Computed values

Q: What does r2SCAN+rVV10 give for Sb2Te5 (20-1) [C2/m] (Te-terminated, with Te and Sb beneath, from the bulk band edges)?
A: The surface IP is 4.8 eV.